First-principles data

| crystal | method | remark | dielectric constant (electronic part) | static dielectric constant κ |
|---|---|---|---|---|
| glassy ZrO$_{2}$–Ta$_{2}$O$_{5}$–HfO$_{2}$ (76 mol% ZrO$_{2}$, 17 mol% Ta$_{2}$O$_{5}$, 7 mol% HfO$_{2}$) | r2SCAN+rVV10 | a learned potential made the glass | 4.60 | 22.8 |